DFT results

| Crystal | Symmetry | Case | Functional | Remark | Result |
|---|---|---|---|---|---|
| monoclinic HfO<sub>2</sub> | - | vacancy-assisted diffusion of substitutional yttrium on hafnium sites, 5- charge state | RPA+ on r²SCAN's orbitals | The guest and the vacancy have formal charges of one sign, so they may repel, and be kept together only by the definition; this method missed its lab check | migration barrier along [0 0 1] 2.59 eV |
| ScFeZn intermetallic | Imma, #74 | - | DFT-r2SCAN | - | intraband plasma frequency 2.36 eV; RMS Fermi velocity 2.29 ×10⁵ m/s; bulk resistivity × electron mean free path 22.2 ×10⁻¹⁶ Ω m²; smallest principal plasma frequency 1.54 eV; largest principal plasma frequency 3.12 eV; ρλ product along the best axis 13.6 ×10⁻¹⁶ Ω m² |
| scandium bismuth sulfide (Sc<sub>5</sub>Bi<sub>3</sub>S) | P6<sub>3</sub>/mcm, #193 | - | DFT-r2SCAN | - | net magnetization 0.070 T; P(E<sub>F</sub>) -18 % |
| lanthanum magnesium manganese nitride (LaMg<sub>2</sub>MnN<sub>4</sub>) | Pmn2<sub>1</sub>, #31 | - | DFT-r2SCAN | - | calculated smallest direct band-gap energy E<sub>g</sub>,dir 1.01 eV |
| ScMg<sub>12</sub> intermetallic | I4/mmm, #139 | - | DFT-r2SCAN | - | formation energy per atom 0.0 eV per atom |
| O<sub>6</sub>SeSrV | P-31c, #163 | at 300 kelvin | DFT-r2SCAN | - | cubic anharmonic force as a percentage of the harmonic force at classical thermal displacements 13; percent of heat-carrying phonon scattering due to four-phonon processes 4; Wigner coherence term as a percentage of total κ<sub>L</sub> 11 |
| NaMg2AlSeS3 | Cm | -1% biaxial strain in the (010) plane | DFT-HSE06 | - | average electron effective mass 0.26 m₀ |
| antiperovskite Mn<sub>4</sub>N | Pm-3m, #221 | - | DFT-r2SCAN | - | electric field gradient V<sub>zz</sub> at N 0.00 ×10²¹ V/m² |
| Ti<sub>2</sub>NiZn<sub>3</sub> intermetallic | P6/mmm, #191 | - | DFT-r2SCAN | - | V/N 14 Å³ per atom |
| indium gallium arsenide (InGa<sub>7</sub>As<sub>8</sub>) | F-43m, #216 | As<sub>Ga</sub> defect, 24g site at (0.0, 0.25, 0.25) | r²SCAN with HSE06 band edges | further charges may be stable | no-phonon line energy for hole trapping by the defect in charge state 0 0.61 eV; relaxation energy E<sub>rel</sub> (hole capture, initial charge 0) 0.13 eV; mean phonon energy ħω for hole capture at q = 0 23 meV; lower-bound estimate of the Huang–Rhys parameter S for hole trapping in charge state 0 5.7; crossing-point barrier for nonradiative multiphonon hole capture by the center in charge state 0 0.44 eV; free-to-bound emission peak (radiative hole capture, initial q = 0) 0.48 eV |
| lead actinium telluride (PbAc<sub>3</sub>Te<sub>2</sub>) | Immm, #71 | - | r²SCAN+rVV10 | - | mean Bader charge on lead atoms -2.04 e; mean Bader charge on actinium atoms 1.69 e; mean Bader charge on tellurium atoms -1.51 e |
| Sc2S3 | P-1 | holes | HSE06 + spin-orbit coupling | - | thermopower at 900 K for a doping level of 1e+18 cm⁻³ 672 uV/K; thermopower at 900 K for a doping level of 1e+19 cm⁻³ 474 uV/K; thermopower at 900 K for a doping level of 1e+20 cm⁻³ 281 uV/K; thermopower at 900 K for a doping level of 1e+21 cm⁻³ 119 uV/K |